First-principles data

- zinc aluminum tin oxide (ZnAl₂SnO₆) [#2]: r²SCAN+rVV10 formation energy -2.54 eV/atom
- Ir5Ga3 [Cmmm]: DFT-r2SCAN plasma frequency 4.18 eV, rms Fermi velocity 4.05 ×10⁵ m/s, resistivity times mean free path 12.6 ×10⁻¹⁶ Ω m², lowest plasma frequency 3.39 eV, highest plasma frequency 4.68 eV, resistivity times mean free path along best axis 9.51 ×10⁻¹⁶ Ω m²
- Eu2UO5 [C2/c]: DFT-r2SCAN magnetisation 1.31 T, spin polarisation at Fermi level 100 %
- YNi₃Ga₂ intermetallic [#191]: DFT-r2SCAN permittivity at 633 nm (ε1) -9.4, permittivity at 633 nm (ε2) 21
- francium potassium gadolinium fluoride (Fr₂KGdF₆) [#2]: DFT-r2SCAN sizes of spin moments (with spin-orbit coupling, Gd) 6.80 μB, net spin moment (with spin-orbit coupling) 6.97 μB per formula unit
- CuLaTeS (010) surface [#14], La termination above Te: DFT-r2SCAN theoretical gap at face 0.68 eV
- Mg₃PN [#62]: r²SCAN shifted to the HSE06 gap refractive index at long wavelengths 2.72, electronic permittivity 7.37, refractive index at 589 nm 2.97, birefringence at long wavelengths 0.016, birefringence at 589 nm 0.022, onset of direct absorption at 1 per μm 2.52 eV
- BaSi2-type barium digermanide: DFT-r2SCAN rms displacement at 298 K (Ba, a) 0.122 Å, rms displacement at 298 K (Ba, b) 0.115 Å, rms displacement at 298 K (Ba, c) 0.116 Å, rms displacement at 298 K (Ge, a) 0.125 Å, rms displacement at 298 K (Ge, b) 0.124 Å, rms displacement at 298 K (Ge, c) 0.121 Å
- lithium manganese hydroxysulfate [#14]: r²SCAN+U field gradient Vzz (S) 1.00 ×10²¹ V/m², field gradient's asymmetry (S) 0.83, quadrupole coupling size (S) 1.67 MHz, highest NQR line (S) 0.925 MHz
- WMo [P-1]: DFT-r2SCAN states at Fermi level with spin-orbit coupling 0.43 per eV per atom
- Fe3OF5 [P1]: r²SCAN+U energy above hull 37 meV/atom, density 4.35 g/cm³
- cesium ytterbium fluoride (Cs₂YbF₅) [#12]: DFT-r2SCAN magnetisation 0.070 T
- Mn₃FeIr₁₂ intermetallic [#123]: DFT-r2SCAN sizes of spin moments (with spin-orbit coupling, Mn) 3.42 μB, sizes of spin moments (with spin-orbit coupling, Fe) 3.17 μB, net spin moment (with spin-orbit coupling) 0.67 μB per formula unit
- Cd₂HgSe₂S [#36], holes: r²SCAN + SOC (remark: The undoped crystal's own electrons and holes change the coefficient by 10 μV/K or more up to 10¹⁸ per cm³ at 600 K and up to 10¹⁹ at 900 K, and the second set's often at heavier doping and lower temperature too. Those values, of which some even have their sign reversed, hang on the gap, and on giving electrons and holes the same relaxation time. r2SCAN usually makes a gap too narrow. HSE06 gives these bands a gap of 1.11 eV) Seebeck coefficient at 900 K (doping 1e+18 per cm³) -2 μV/K, Seebeck coefficient at 900 K (doping 1e+19 per cm³) 474 μV/K, Seebeck coefficient at 900 K (doping 1e+20 per cm³) 303 μV/K, Seebeck coefficient at 900 K (doping 1e+21 per cm³) 140 μV/K
- Zr₄RhPt intermetallic [#97]: DFT-r2SCAN volume 20.0 Å³/atom
- ordered Hg₀.₂Zn₀.₈Te (112̄0) surface [#160], 8.7 Å film: DFT-HSE06 surface electron affinity 3.49 eV
- Mg₁₇Ga₁₂ intermetallic [#217]: DFT-r2SCAN density 3.72 g/cm³, energy above competing phases 52 meV/atom, cohesive energy 2.29 eV/atom, states at Fermi level 0.32 per eV per atom
- Rb₂AgS₃C₃N₃ (110) surface [#14], Rb termination above N and N: DFT-r2SCAN filled surface states above valence top 0.46 eV, empty surface states below conduction bottom 0.12 eV, tensile surface stress averaged over directions 0.0 N/m
- La₈Au₆LiCu intermetallic [#42]: DFT-r2SCAN density of states within about 0.4 eV of the Fermi level 0.846 states/eV per atom, energy of mixing from La4Au3Cu and La4Au3Li in the Pmm2 structure -0.608 meV/atom
- Au₄In intermetallic [#12], neutral indium antisite on the gold site (In_Au), 30-atom cell, Au-rich: SCAN+rVV10 (remark: doubtful: it includes the strain energy of another functional's geometry) formation energy 0.30 eV
- lutetium pyrogermanate [#12]: DFT-PBEsol lowest optical phonon at the zone centre (negative if imaginary) 28.48 cm⁻¹, mean electronic relative permittivity 3.588, long-wavelength refractive index (mean over directions) 1.894
- a-HfO₂–crystalline NbW interface: r²SCAN with HSE06 band edges (remark: a learned potential made the glass; doubtful) hole barrier 4.001 eV
- RhAsP [#14]: HSE06 + SOC undoped carriers of each sign (600 K) 4.5e+16 per cm³, undoped carriers of each sign (900 K) 1.4e+18 per cm³
- yttrium indium carbide (Y₃InC) [#221]: DFT-r2SCAN spin polarisation of the current, negative for the minority spin 0.00 %, lowest plasma frequency of any direction 0.72 eV, highest plasma frequency of any direction 0.72 eV, resistivity times mean free path 272.2 10⁻¹⁶ Ω m², resistivity times mean free path, along the best axis 272.2 10⁻¹⁶ Ω m², resistivity times mean free path, along the worst axis 272.2 10⁻¹⁶ Ω m²
- SrSiF6 [R-3m]: DFT-r2SCAN electrons per atom (filled shells, Si 3p) 0.6, band centre from the valence band top (filled shells, Si 3p) -4.49 eV, electrons per atom (filled shells, F 2p) 5.7, band centre from the valence band top (filled shells, F 2p) -2.32 eV
- Ni₂CaP₂O₈ [#148], barium-on-calcium substitution (Ba_Ca), 1 in 4: DFT-PBEsol net spin moment of the cell 0.000 μB, largest spin moment on one atom 1.569 μB
- ordered InAs₀.₂₅P₀.₇₅ [#38], selenium-on-phosphorus substitution (Se_P), site 4d at 0 0.25 0.62: DFT-HSE06 transition level above valence band (+1/0) 1.10 eV, transition level below conduction band (+1/0) 0.00 eV
- Se₂S [#5], at 300 K: r²SCAN+rVV10 cubic forces at classical thermal displacements percent of harmonic 20, four phonon percent of heat carrying phonons scattering 13, tunnelling percent of conductivity 3
- Ag2MnCr2S6 [C2/m]: DFT-r2SCAN distance to the next valence band of its spin 0.05 eV
- magnesium germanium phosphide [#122], carbon-on-phosphorus substitution (C_P): DFT-HSE06 transition level above valence band (0/-1) 0.31 eV, transition level below conduction band (0/-1) 1.80 eV
- film of trigonal Si₃N₄(101̄0) on GeSb₂Te₄(0001): r²SCAN+rVV10 work of separation 0.94 J/m², shortest distance across 2.05 Å, interface dipole -0.06 eV
- Mg₄NiGa intermetallic [#15]: DFT-r2SCAN quadrupole coupling size (Ga) 14.1 MHz, highest NQR line (Ga) 7.42 MHz